Simulation summary

* KCaBe2(BO3)2F in P-31c: HSE electronic permittivity 2.51, refractive index 1.58, birefringence 0.074, reflectance below the gap 0.051, electronic polarisability 11.2 Å³ per formula unit
* Cr2Ni5Rh5 in C2/m: r²SCAN electrons per atom (filled shells, Cr 3d) 4.9, band centre from the Fermi level (filled shells, Cr 3d) -2.49 eV, electrons per atom (filled shells, Ni 3d) 8.8, band centre from the Fermi level (filled shells, Ni 3d) -2.11 eV, electrons per atom (filled shells, Rh 4d) 8.3, band centre from the Fermi level (filled shells, Rh 4d) -3.16 eV
* boron nitride in F-43m, vacancy on the B sublattice (V_{B}): HSE (remark: shallow levels aren't counted) highest stable charge 1 e
* MoFePt6 in P4/mmm: r²SCAN resistivity times mean free path along worst axis 20.8 ×10⁻¹⁶ Ω m²
* strontium calcium titanium oxide (Sr7CaTi8O24) in Pm-3m: r²SCAN density 4.97 g/cm³
* Al(111) [Fm-3m] on a Re(0001) [P63/mmc] substrate: r2SCAN+rVV10 work of separation 4.86 J/m², shortest distance across 2.70 Å, contact potential -1.06 eV
* Na4ZnCr3O8 in R-3m: r2SCAN+U magnetisation 0.57 T, spin polarisation at Fermi level 100 %
* strontium silver arsenide (SrAg3As2) in C2/m, neutral vacancy on the Sr sublattice (V_{Sr}), Sr-rich: r²SCAN unrelaxed formation energy 3.74 eV, change of net moment 0.0 μB
* Ta4VRu5 in P4/mmm: r²SCAN absorption of a small sphere in water (400 to 700 nm) 8.0 μm²/μm³, absorption of a small sphere in water (700 to 1350 nm) 5.2 μm²/μm³
* intermetallic Os4FeGa5 in P4/mmm, -1.6% (110) biaxial strain: r²SCAN density of states within about 0.2 eV of the Fermi level 0.659 states/eV per atom, spin polarisation near the Fermi level -17.78 %, largest spin moment on one atom 2.096 μB
* KAg2FeV2O8 in P-3: r2SCAN+U net magnetic moment 0.00 μB per atom
* Sr9Cu2Zn4O14 in C2/m, (100) surface, ending in O over SrO2: r²SCAN calculated gap at face 2.11 eV
* MgGaAlSnN4 in P-421c: r²SCAN volume 12.3 Å³ per atom
* intermetallic ScHf6Zr in Amm2: r²SCAN absorption of a small sphere in water (400 to 700 nm) 12 μm²/μm³, absorption of a small sphere in water (700 to 1350 nm) 4.8 μm²/μm³
* intermetallic Pd3ZnIn2 in P4/mmm, (101) facet, film 12.0 angstroms in thickness: HSE work function 4.22 eV
* CaLaFeTaO6 in Pc: r2SCAN+U Neel temperature 13 K, mean field temperature 17 K, Curie Weiss temperature -18 K, magnon bandwidth 2.3 meV, fastest magnon speed 1.6 km/s